First-principles data

Formula  Symmetry  Theory  ΔEf [eV per atom]  measured
β-lithium iodate  -  r²SCAN  -1.00  LiIO3 (P63): formation enthalpy = -120.31 kcal/mol (298 K)
WAlSeS3  #38  SOGGA  -0.48  -